| Crystal | Symmetry | Theory | Result |
|---|---|---|---|
| Sc5Se3 | Pnma | DFT (r2SCAN) | volume of the conventional unit cell (32 atoms) 626.6 Å³ |
| TiAgAl5 | Cm | EAM (force field) | volume of the conventional unit cell (14 atoms) 236.5 Å³ |
| alpha-Hf | - | hybrid DFT (HSE06) | cell volume (2 atoms) 45.50 Å³ |
| Rb2ReCl6 | Fm-3m | hybrid DFT (HSE06) | unit cell volume (36 atoms) 1056 Å³ |
| LuYMn4 | F-43m | DFT (r2SCAN) | volume of the unit cell 469.4 Å³; number of atoms in the cell 24 |
| CsLuInAsTe2 | Cmcm | r2SCAN+rVV10 | cell volume V (24 atoms) 813.4 Å³ |
| BeP2 | C2/c | r2SCAN+rVV10 | unit cell volume 753.1 Å³; number of atoms in the cell 48; volume per atom 15.69 Å³ |
| Cu2C | Fm-3m | hybrid DFT (HSE06) | cell volume 121.7 Å³; number of formula units Z 4 |
| HfSi | Cmcm | DFT (PBE) | unit cell volume (Z = 4) 141.6 Å³ |
| LiBe3AlO5 | R3m | DFT (r2SCAN) | cell volume (hexagonal axes) 219.6 Å³; number of formula units Z 3 |
| AlVC2 | P3m1 | DFT (PBEsol) | volume of the conventional unit cell 125.8 Å³; number of formula units Z 3; volume per atom 10.48 Å³ |
| GeSi3 | P3m1 | DFT (PBE) | volume of the unit cell (4 atoms) 85.02 Å³; volume per atom 21.26 Å³ |